Simulation summary

r²SCAN gives HoCu4Ag [F-43m] a K$_0$ of 123 GPa.
r²SCAN gives La6CrO12 [R-3] a K$_0$ of 128 GPa.